Calculated properties

DFT-HSE06 gives Rb2Tl8S5 in C2, No. 5 a theoretical minimum direct energy gap of 1.21 eV. DFT-r2SCAN gives ScIrS3 in Pnma, No. 62 a theoretical minimum direct energy gap of 0.98 eV. DFT-HSE06 gives indium(III) fluoride in R-3c, No. 167 a theoretical minimum direct energy gap of 6.48 eV. In experiments on it, the band gap is 8.2 eV. DFT-HSE06 gives TlSnS in P-3m1 a theoretical minimum direct energy gap of 0.46 eV. DFT-r2SCAN gives MnRuF6 in P-1 a theoretical minimum direct energy gap of 0.29 eV. DFT-HSE06 predicts that Ba2PdTiO6 in Fm-3m, No. 225 has a theoretical minimum direct energy gap of 2.14 eV. DFT-HSE06 predicts that clinopyroxene calcium magnesium metasilicate has a theoretical minimum direct energy gap of 6.97 eV, a density of 3.25 g cm⁻³ and a signed distance to the hull of all other phases (positive above) of -8 meV per atom. In the lab, CaMgSi2O6 (C2/c) shows a density of 3.31 g/cm³ (diopside). r²SCANh gives Li2AgFeF6 in R3, No. 146 a theoretical minimum direct energy gap of 3.09 eV and a density of 4.25 g cm⁻³. DFT-HSE06 predicts that zavaritskite (bismuth oxide fluoride) in P4/nmm, No. 129 has a theoretical minimum direct energy gap of 4.51 eV. When it is measured, the band gap is 3.64 eV. DFT-HSE06 predicts that silver zinc tin sulfide in I-42m, No. 121 has a theoretical minimum direct energy gap of 1.35 eV. DFT-HSE06 predicts that AsPS3 in R3m, No. 160 has a theoretical minimum direct energy gap of 1.22 eV. DFT-r2SCAN gives tetragonal tantalum oxyphosphate a theoretical minimum direct energy gap of 4.78 eV. DFT-HSE06 gives rhombohedral cesium germanium trichloride a theoretical minimum direct energy gap of 2.81 eV. DFT-HSE06 predicts that Na2Sc2As2O in I4/mmm, No. 139 has a theoretical minimum direct energy gap of 0.09 eV. r²SCAN+rVV10 gives TiOS in P4/nmm, No. 129 a theoretical minimum direct energy gap of 0.53 eV. r²SCAN+U predicts that Ni3Mn2TeO8 in R-3m, No. 166 has a theoretical minimum direct energy gap of 1.14 eV.